First-principles data

crystal & space group & experiment & functional & remark & result \\
\hline
Na₃TlCe₂Se₆ & C2/m & - & r2SCAN+rVV10 & - & E above hull 37 meV per atom; cohesive energy Ec 4.06 eV per atom; D(EF) 1.00 per eV per atom; Sommerfeld parameter γ from the bare DOS at EF 28.3 mJ/(mol K²); density ρ 5.36 g/cm3; heat of formation with spin-orbit effects included -1.501 eV per atom \\
amorphous HfO₂/Ga₂O₃-doped ZnO (20.7 mol% HfO₂ and 3.6 mol% Ga₂O₃) & - & - & r2SCAN+rVV10 & a learned potential made the glass & vibrational entropy (300 K) 2.79 k_B per atom; zero-point vibrational energy 60.3 meV per atom \\
YMg₂Al₆ & P6/mmm & - & r2SCAN & - & E above hull 85 meV per atom; cohesive energy Ec 3.36 eV per atom; D(EF) 0.37 per eV per atom; Sommerfeld parameter γ from the bare DOS at EF 7.74 mJ/(mol K²); density ρ 2.85 g/cm3 \\
SrNb₂O₆ & C2/m & SrNb2O6 (P21/c): heat capacity = 170.2 J/(mol K) (298.15 K) & r2SCAN & - & isochoric molar heat capacity at 50 K 29.7 J/(mol K); isochoric molar heat capacity at 100 K 77.4 J/(mol K); isochoric molar heat capacity at 200 K 138.6 J/(mol K); isochoric molar heat capacity at 298 K 171.0 J/(mol K); isochoric molar heat capacity at 600 K 207.0 J/(mol K); isochoric molar heat capacity at 1000 K 217.8 J/(mol K) \\